| Compound | Symmetry | Case | Theory | Remark | Result |
|---|---|---|---|---|---|
| Zr3FeIr2 | Cmmm | - | r2SCAN | - | total DOS at the Fermi energy calculated with SOC 0.64 per eV per atom; cohesive energy with SOC 6.34 eV atom⁻¹ |
| triniobium octachloride | P-3m1 | - | HSE06 | - | theoretical minimum direct energy gap 1.35 eV |
| In3AsP2 | Cc | holes | r2SCAN with spin–orbit coupling | The undoped crystal's own electrons and holes change the coefficient by 10 μV/K or more up to 10¹⁸ per cm³ at 900 K, and the second set's often at heavier doping and lower temperature too. Those values hang on the gap, and on giving electrons and holes the same relaxation time. r2SCAN usually makes a gap too narrow. HSE06 gives these bands a gap of 1.02 eV | (PF/τ)_max (300 K) 11 ×10¹⁰ W/(m K² s); (PF/τ)_max (600 K) 36 ×10¹⁰ W/(m K² s); (PF/τ)_max (900 K) 63 ×10¹⁰ W/(m K² s) |
| CaHfZn2 | P4/mmm | - | r2SCAN | - | Ca 3d partial density of states at the Fermi level per eV per Ca atom 0.39; Hf 5d partial density of states at the Fermi level per eV per Hf atom 0.64; Zn 3d partial density of states at the Fermi level per eV per Zn atom 0.009 |
| Ba3Al2O6 | I4/mmm | - | r2SCAN | - | volume 14.8 Å³/atom |
| Na2CrH2F8 | C2/m | - | r2SCAN+U | - | E above hull 0.0 meV atom⁻¹; mass density 2.97 g cm⁻³ |
| pyrite-type platinum dinitride | - | -1.5% (111) biaxial strain | HSE06 | - | theoretical min. direct gap 2.889 eV; hole conductivity effective mass (directional harmonic mean) 0.292 m_e; strain-induced change in total energy 8.059 meV atom⁻¹; avg. in-plane stress (+ = tension) -9.591 GPa |
| Sr2Ru3O9 | I23 | j: 0.31, double counting: following, bands: pbesol, kelvin: 600 | PBEsol+DMFT at 600 K with J = 0.31 eV, paramagnetic | - | paramagnetic DMFT band gap 0.0 eV; DMFT mass enhancement 1.41; DMFT Sommerfeld coefficient C_el/T per formula unit 28.2 mJ/(mol K²); maximum persistent local magnetic moment along one axis in the paramagnetic state (DMFT) 0.39 μ_B; largest DMFT instantaneous on-site magnetic moment (z component) 1.61 μ_B |
| Si-terminated CoSi (111)–Ca (111) interface | - | - | r2SCAN+rVV10 | - | interlayer distance at the interface 1.47 Å |
| MgZnHfO4 | Imma | - | r2SCAN | - | ω_max 702 cm^-1; zone-center wavenumber ν_LO of the highest longitudinal mode 696 cm^-1; DOS-weighted average phonon frequency ω_av 353 cm^-1; Debye characteristic temperature from the first moment of the phonon spectrum 677 K; largest phonon band gap 26 cm^-1; zero-point energy correction 65.6 meV atom⁻¹ |
| beta-Si3N4 | P63/m | - | r2SCAN | - | c_v at 298 K 0.648 J/(g K) |
| BaGaSn | P-6m2 | - | r2SCAN | - | wavelength of the dip in R(λ) 470 nm; R_min at the reflectivity dip 36 % |
| Cd2Zn4SOTe4 | C2 | - | LDA | doubtful: it includes the strain energy of another functional's geometry | enthalpy of formation -0.51 eV atom⁻¹ |
| Pt2AgSn | P4/mmm | - | r2SCAN | - | Re(ε) at 633 nm -0.64; ε″(633 nm) 20 |
| CaAu2O4 | I41/a | Co on Ca's site | HSE06 | - | (+1/0) CTL above the VBM 0.46 eV; (+1/0) CTL below the CBM 2.89 eV |
| tricalcium borate | Pnnm | - | HSE06 | - | theoretical minimum direct energy gap 6.20 eV |